{"compound": "ordered Zr4Al0.5Ga0.5", "space_group": "P4/m", "method": "TM", "volume of the conventional unit cell (10 atoms) [Å³]": 211.4}
{"compound": "Fe", "space_group": "I4/mmm", "method": "MACE-MPA-0 (machine-learned potential)", "remark": "doubtful", "unit cell volume [Å³]": 20.59, "number of atoms in the cell": 2}
{"compound": "CsC8Te", "space_group": "P-1", "method": "r2SCAN+rVV10", "unit cell volume [Å³]": 694.0, "number of formula units Z": 4}
{"compound": "PdK2Se2", "space_group": "Immm", "method": "PET-OMat-S (machine-learned potential)", "unit cell volume (Z = 2) [Å³]": 279.8}
{"compound": "2H-Ge", "method": "SevenNet-l3i5 (machine-learned potential)", "conventional cell volume [Å³]": 95.57, "number of atoms in the cell": 4}
{"compound": "CsCl-type ScSb", "method": "r2SCAN", "unit-cell volume (Z = 1) [Å³]": 47.44}
{"compound": "SnCu2STeSe", "space_group": "P2_1", "method": "PBE0-1/3+SOC", "volume of the conventional unit cell (12 atoms) [Å³]": 288.4}
{"compound": "NbIn2Zn2N5", "space_group": "P2_1", "method": "r2SCAN", "unit cell volume (80 atoms) [Å³]": 1096, "volume per atom [Å³]": 13.70}
{"compound": "YB2", "space_group": "Cmmm", "method": "MACE-MPA-0 (machine-learned potential)", "unit cell volume (6 atoms) [Å³]": 71.69}
{"compound": "In6AgSc5", "space_group": "Immm", "method": "r2SCAN", "cell volume V [Å³]": 527.8, "number of formula units Z": 2}
{"compound": "Ti4C2AsSe", "space_group": "P-6m2", "method": "r2SCAN+rVV10", "unit cell volume (8 atoms) [Å³]": 106.0, "volume per atom [Å³]": 13.25}
{"compound": "Sn2PdAgAu4", "space_group": "R3m", "method": "PET-OMat-S (machine-learned potential)", "cell volume (hexagonal axes) [Å³]": 458.6, "number of formula units Z": 3}
{"compound": "MoTa3C4", "space_group": "Pm-3m", "method": "PBEsol", "volume of the unit cell [Å³]": 85.94, "number of formula units Z": 1}
{"compound": "AuCuS", "space_group": "Cmcm", "method": "r2SCAN", "cell volume (12 atoms) [Å³]": 222.7, "volume per atom [Å³]": 18.56}
{"compound": "Ga8Rh4Sc3", "space_group": "Fm-3m", "method": "r2SCAN", "unit cell volume (120 atoms) [Å³]": 1882}
{"compound": "NaLi5TePo2", "space_group": "Imm2", "method": "r2SCAN", "unit cell volume [Å³]": 469.4, "number of atoms in the cell": 18, "volume per atom [Å³]": 26.08}
{"compound": "TaFeBa2O6", "space_group": "R-3m", "method": "r2SCAN", "unit cell volume (hexagonal axes) [Å³]": 807.0, "number of formula units Z": 6}
{"compound": "MnRh5Ga6", "space_group": "Immm", "method": "PET-OMat-S (machine-learned potential)", "conventional cell volume (24 atoms) [Å³]": 328.9}
{"compound": "Cu2IrFe", "space_group": "P4mm", "method": "r2SCAN+rVV10", "remark": "not the ground state", "unit cell volume (4 atoms) [Å³]": 49.33, "volume per atom [Å³]": 12.33}
{"compound": "InAgBr4", "space_group": "P2_1/c", "method": "PBEsol", "volume of the unit cell [Å³]": 341.2, "number of atoms in the cell": 12}
{"compound": "ZnMg3S2Te2", "space_group": "Pmm2", "method": "PET-MAD-S 1.6 (machine-learned potential)", "cell volume [Å³]": 213.9, "number of formula units Z": 1}
{"compound": "Ga3N2P", "space_group": "Cmc21", "method": "HSE06", "unit cell volume [Å³]": 332.6, "number of atoms in the cell": 24}
{"compound": "Al4Co25", "space_group": "I-43m", "method": "r2SCAN", "cell volume (Z = 2) [Å³]": 647.9, "volume per atom [Å³]": 11.17}
{"compound": "orthorhombic RhGe", "method": "revPBE", "volume of the unit cell (8 atoms) [Å³]": 125.6}